At the r²SCAN level, EuHfGe2O7 (space group C2) shows a magnitude of the Hf quadrupole coupling constant of 1309 MHz, a highest ν_NQR(Hf) of 279 MHz, an EFG Vzz (Ge) of 5.96 ×10²¹ V/m², an EFG asymmetry parameter η at the Ge site of 0.84, a magnitude of the Ge quadrupole coupling constant of 28.3 MHz and a highest ν_NQR(Ge) of 4.43 MHz.
At the r²SCAN level, Ba3SrMg8 (space group R3m) shows an energy width ΔE of the hyperbolic window of 0.00 eV and an avg. Im ε_inter for λ from 800 to 2500 nm of 41.
According to GGA-PBEsol, V9Ti2Re (space group Cmmm) (+3% biaxial strain in the (010) plane, other dimensions held) has a calculated energy gap of 0.00 eV.
According to r²SCAN, YZrSi (space group P4/nmm) has a ħω_p of 2.90 eV, a Fermi velocity vF (rms) of 3.21 ×10⁵ m/s, a figure of merit ρ0λ of 20.4 ×10⁻¹⁶ Ω m², a smallest principal plasma frequency of 1.70 eV, an ωp,max of 3.34 eV and a resistivity scaling figure of merit ρλ for the best axis of 15.9 ×10⁻¹⁶ Ω m².
At the HSE level, Ca(Hf)–Nb(Hf) in monoclinic HfO2 shows a binding energy of the complex (> 0 is attractive) for (Ca(Hf)–Nb(Hf))[-1] from Ca(Hf)[-2] + Nb(Hf)[+1] of 0.67 eV, a binding energy of the complex (> 0 is attractive) for (Ca(Hf)–Nb(Hf))[-2] from Ca(Hf)[-2] + Nb(Hf)[0] of 0.14 eV and a binding energy of the complex (> 0 is attractive) for (Ca(Hf)–Nb(Hf))[-3] from Ca(Hf)[-2] + Nb(Hf)[-1] of -0.39 eV.
At the r²SCAN level, Ag3Ga2Sn (space group Cmcm) shows a formation energy from the elements of 0.09 eV per atom.
According to r²SCAN, ScAuIn2 (space group I4/mmm) has an electronic density of states N(EF) with SO coupling of 0.33 per eV per atom.
According to r²SCAN, Ti5Pd5Cu2 (space group C2/m) has a density of states at the Fermi level of 0.58 per eV per atom.
At the GGA-PBEsol level, AgGeSb (space group F-43m) (on the lattice of AgSnSb) shows a density of electronic states g(E) within roughly 0.2 eV on either side of the Fermi level of 0.294 states/eV per atom and a Fermi-surface average of vF of 5.967 10⁵ m/s.
According to rev-vdW-DF2, NbFe4Pd (space group F-43m) has a density of electronic states g(E) within roughly 0.2 eV on either side of the Fermi level of 1.051 states/eV per atom, a spin polarisation of the electronic states near the Fermi level of -24.65 % and a max. atomic spin moment ms of 1.680 μB.
According to r²SCAN, Tl3O4 (space group Fd-3m) has a lightness (L*) of 42, a CIELAB red-green coordinate a* of -6, a color parameter b* of -17 and a C* value in CIELAB color space of 18.
According to r²SCAN, Hf2Fe3Ir (space group R-3m) has a density of states at the Fermi level of 0.54 per eV per atom.
At the r2SCAN + spin-orbit coupling level, MoCr2Si6 (space group C222) (remark: The undoped crystal's own electrons and holes change the coefficient by 10 μV/K or more up to 10¹⁹ per cm³ at 600 K and up to 10²⁰ at 900 K, and the second set's often at heavier doping and lower temperature too. Those values hang on the gap, and on giving electrons and holes the same relaxation time. HSE06 gives these bands a gap of 1.10 eV) shows an intrinsic c-axis thermopower at 300 K of 320 μV K⁻¹, an intrinsic c-axis thermopower at 600 K of 312 μV K⁻¹ and an intrinsic c-axis thermopower at 900 K of 318 μV K⁻¹.
According to r²SCAN, AgHg2AsO4 (space group Pbam) has an energy separation between the two highest valence bands of 0.40 eV.
At the HSE level, Tl2WBr6 (space group Fm-3m) (-2% biaxial strain in the (111) plane) (remark: doubtful: the cell isn't fully relaxed) shows a density of electronic states g(E) within roughly 0.2 eV on either side of the Fermi level of 1.030 states/eV per atom, a strain energy per atom of 5.181 meV per atom and a mean in-plane normal stress in the tension-positive convention of -0.460 GPa.
At the HSE level, YZrAl4 (space group F-43m) shows a cell volume per atom of 18.8 Å³/atom.
According to r2SCAN+U, Rb2VO(P2O7) (space group P212121) has a Curie point temperature of 0.30 K, a magnetic transition temperature (MFA) of 0.95 K, a Curie-Weiss temperature θCW of 0.95 K, a total magnon bandwidth W_mag of 0.96 meV, a spin-wave stiffness constant D of 0.67 meV Å² and an exchange stiffness parameter of 0.00 pJ/m.
According to r²SCAN, hafnium on gallium antimonide (110) has a specific interface energy γi of 0.13 J/m^2.
At the r²SCAN level, MgNi6Zn5 (space group Immm) shows a density of states at the Fermi level of 0.28 per eV per atom.
According to r2SCAN+rVV10, palladium (111) in contact with TiSi-terminated pentatitanium trisilicide (10−11) (Mn5Si3 type) has an interlayer distance at the interface of 0.88 Å.
According to r2SCAN+U+rVV10, Na2VBr2Cl2 (space group Cmmm) has a cell volume per atom of 24.6 Å³/atom.
At the r²SCAN level, Co2Sn2Ge (space group P-3m1) shows a cell volume per atom of 16.1 Å³/atom.
According to r²SCAN, ScCu2P2 (space group P-3m1) has a ħω_p of 4.99 eV, a Fermi velocity vF (rms) of 6.03 ×10⁵ m/s, a figure of merit ρ0λ of 12.4 ×10⁻¹⁶ Ω m², a smallest principal plasma frequency of 4.86 eV, an ωp,max of 5.05 eV and a resistivity scaling figure of merit ρλ for the best axis of 12.3 ×10⁻¹⁶ Ω m².
At the HSE level, a statistically disordered mixed crystal of Sn0.619W0.381S2 (space group P-3m1) shows a calculated energy gap of 0.50 eV.